crystal	symmetry	functional	La 5d projected DOS at the Fermi level (states/eV per La atom)	La 4f projected DOS at the Fermi level (states/eV per La atom)	Rh 4d projected DOS at the Fermi level (states/eV per Rh atom)	Ge 4s projected DOS at the Fermi level (states/eV per Ge atom)	Ge 4p projected DOS at the Fermi level (states/eV per Ge atom)	Si 3p projected DOS at the Fermi level (states/eV per Si atom)
Rh₄La₂GeSi₃	P4̄m2, #115	r2SCAN meta-GGA	0.70	0.084	0.45	0.034	0.45	0.38